Computed values

Within rev-vdW-DF2, TaRuRhTi [P4mm] is found to have a volume of the conventional unit cell (Z = 1) of 60.43 Å³.

Within TM, H-phase Ti<sub>2</sub>AlC is found to have a volume of the conventional unit cell of 109.8 Å³ and a number of atoms in the cell of 8.